{"compound": "CuAuGa2Te4", "space_group": "#121", "method": "r2SCAN+rVV10", "electrons per atom (filled shells, Ga 4p)": 1.9, "electrons per atom (filled shells, Te 5s)": 1.7, "band centre from the Fermi level (filled shells, Te 5s) [eV]": -12.09, "electrons per atom (filled shells, Te 5p)": 4.4, "band centre from the Fermi level (filled shells, Te 5p) [eV]": -3.60}